DFT results

Bi₃In₄Sb (I4mm, No. 107)
functional: MS-B86bl
volume of the conventional unit cell (Z = 2): 476.5 Å³
volume per atom: 29.78 Å³

CdMgS₃SeZn₂ (Cm, No. 8)
functional: MACE-MPA-0 (machine-learned potential)
volume of the conventional unit cell: 745.6 Å³
number of formula units Z: 4

Ac₂Se₆SmTl₃ (C2/m, No. 12)
functional: r²SCAN+rVV10
volume of the conventional unit cell: 777.1 Å³
number of formula units Z: 2

As₂Cd₄I₃ (Pa3̄, No. 205)
functional: revPBE
volume of the conventional unit cell (72 atoms): 2459 Å³

Co₄GaLiSe₆ (P6₃, No. 173)
functional: r2SCAN meta-GGA
volume of the conventional unit cell (Z = 2): 527.0 Å³
volume per atom: 21.96 Å³

Si₂Ti₃ (P4/mbm, No. 127)
functional: BEEF-vdW
volume of the conventional unit cell: 151.8 Å³
number of formula units Z: 2

B₂Co₂LaNi (Cmmm, No. 65)
functional: r2SCAN meta-GGA
volume of the conventional unit cell (12 atoms): 138.5 Å³

Pb₃Rh₅ (Cmmm, No. 65)
functional: r2SCAN meta-GGA
volume of the conventional unit cell (16 atoms): 274.6 Å³

C₉Fe₃O₉Te₂ (P1̄, No. 2)
functional: r²SCAN+rVV10+SOC
volume of the conventional unit cell: 750.5 Å³
number of formula units Z: 2

Rh₃ScY₂ (P4/mmm, No. 123)
functional: r2SCAN meta-GGA
volume of the conventional unit cell (Z = 1): 112.6 Å³

CoLi₆Mn₂O₆ (C2/c, No. 15)
functional: PBE+U
volume of the conventional unit cell (Z = 4): 611.4 Å³
volume per atom: 10.19 Å³

2H-AsGa
functional: DFT (PBEsol)
volume of the conventional unit cell: 90.55 Å³
number of formula units Z: 2
volume per atom: 22.64 Å³